Computed values

1. cesium fluoride (100) on molybdenum diselenide (0001): r2SCAN+rVV10 with HSE06 band edges VBO (CsF relative to MoSe2) -1.49 eV, CBO (CsF relative to MoSe2) 4.45 eV